Calculated properties

We ran MACE-MPA-0 (machine-learned potential) on Na6GeSO8 (space group I41/amd, #141) (remark: without LO-TO splitting) and found that its highest Γ-point phonon frequency is 1058 cm-1.